{"compound": "BiKO12P4", "space_group": "P2_1/c, monoclinic", "method": "DFT-r2SCAN", "effective electron mass at 17° to the a* axis [mₑ]": 2.2, "effective electron mass in the b direction [mₑ]": 2.7, "electron effective mass at 17° from the c axis [mₑ]": 4.9}
{"compound": "Ba2GaOSb", "space_group": "P2_1/m, monoclinic", "method": "HSE06 with spin–orbit coupling", "300 K conductivity-to-relaxation-time ratio (undoped) [×10¹⁸ per Ω m s]": 0.00011, "600 K conductivity-to-relaxation-time ratio (undoped) [×10¹⁸ per Ω m s]": 0.040, "900 K conductivity-to-relaxation-time ratio (undoped) [×10¹⁸ per Ω m s]": 0.35}
{"compound": "BaGe6Ir4", "space_group": "Fmm2, orthorhombic", "method": "DFT-r2SCAN", "volume per atom [Å³ per atom]": 19}
{"compound": "C5Hf8N3(10-11) slab", "space_group": "R-3m, rhombohedral", "system": "terminated by a half layer of Hf over C3N", "method": "DFT-r2SCAN", "E_vac − E_F [eV]": 3.5}